According to r2SCAN with independent particles and HSE06's gap, tribarium silicate (Ba3SiO5) [I4/mcm, #140] (gap: HSE06, wavelength: 589, thickness: 500) has a polarization anisotropy of the absorption onset of 0.12 eV, an α(589 nm) of 0.00 per μm, a maximum theoretical power conversion efficiency (PCE) of a solar absorber layer 500 nm thick of 0.0 %, an independent-particle electronic dielectric constant of 3.40 and a V-number of 47.1.